Computed values

manganese cobalt indium nitride (Mn<sub>2</sub>CoInN) (P4/mmm) | DFT (r2SCAN) | maximum sphere-projected spin moment 3.04 Bohr magnetons
SrCa<sub>2</sub>(TeO<sub>3</sub>)<sub>3</sub> (P2<sub>1</sub>) | DFT (r2SCAN) (remark: without LO-TO splitting) | highest Γ-point phonon frequency 802 cm^-1